Calculated properties

Compound; Space group; expt.; Method; Remark; Result
amorphous Sn38Zn36Ga26 oxide; -; -; r2SCAN+rVV10; a learned potential made the glass; "phonon entropy at 300 K 2.50 k_B per atom; E_ZPE 65.9 meV atom⁻¹"
Ru2EuAs2; I4/mmm; -; r2SCAN meta-GGA; -; "energy above hull (E_hull) 0.0 meV atom⁻¹; cohesive energy per atom 4.89 eV per atom; density of states at the Fermi energy 0.45 per eV per atom; γ_band 5.30 mJ/(mol K²); density ρ 8.90 g/cm^3"
hexagonal NiTe; -; linear thermal expansion coefficient 15 10⁻⁶/K (300 K), heat capacity 12.22 cal/(mol K) (300 K); GGA-PBEsol; -; "lowest optical phonon frequency at Γ (imaginary shown as negative) 101.8 cm^-1; α_V/3 (300 K) 13.97 10⁻⁶/K; CTE perpendicular to c at 300 K 12.68 10⁻⁶/K; CTE ∥ c at 300 K 16.56 10⁻⁶/K; Gruneisen gamma at 300 K 2.170; C_P(T = 300 K) 50.36 J/(mol K)"
rhombohedral ZrCoF6; R-3; -; r2SCAN+U; -; "isochoric heat capacity C_V at T = 50 K 39.2 J/(mol K); isochoric heat capacity C_V at T = 100 K 91.2 J/(mol K); isochoric heat capacity C_V at T = 200 K 145.6 J/(mol K); isochoric heat capacity C_V at T = 298 K 168.8 J/(mol K); isochoric heat capacity C_V at T = 600 K 190.4 J/(mol K); isochoric heat capacity C_V at T = 1000 K 196.0 J/(mol K)"
ZnGa2S4; P-42m; -; r2SCAN meta-GGA; -; "phonon contribution to the entropy (T = 50 K) 18.2 J/(mol K); phonon contribution to the entropy (T = 100 K) 58.8 J/(mol K); phonon contribution to the entropy (T = 200 K) 136.5 J/(mol K); phonon contribution to the entropy (T = 298 K) 195.3 J/(mol K); phonon contribution to the entropy (T = 600 K) 309.4 J/(mol K); phonon contribution to the entropy (T = 1000 K) 396.9 J/(mol K)"
Nd3FeO6; Cmc21; -; r2SCAN+U; -; "phonon contribution to the entropy (T = 50 K) 16 J/(mol K); phonon contribution to the entropy (T = 100 K) 59 J/(mol K); phonon contribution to the entropy (T = 200 K) 148 J/(mol K); phonon contribution to the entropy (T = 298 K) 223 J/(mol K); phonon contribution to the entropy (T = 600 K) 378 J/(mol K); phonon contribution to the entropy (T = 1000 K) 501 J/(mol K)"
SrAl2P4O14; P-1; -; r2SCAN meta-GGA; -; "phonon contribution to the entropy (T = 50 K) 17 J/(mol K); phonon contribution to the entropy (T = 100 K) 65 J/(mol K); phonon contribution to the entropy (T = 200 K) 183 J/(mol K); phonon contribution to the entropy (T = 298 K) 294 J/(mol K); phonon contribution to the entropy (T = 600 K) 565 J/(mol K); phonon contribution to the entropy (T = 1000 K) 804 J/(mol K)"
Hf2N; P4_2/mnm; -; r2SCAN, harmonic; -; "ratio of the frequencies just above and just below the lowest phonon gap in r2SCAN (1 for a gapless spectrum) 2.1; ZPVE (r²SCAN) 48.2 meV atom⁻¹; vibrational contribution to the entropy at 298 K using the r²SCAN functional 82.5 J/(mol K)"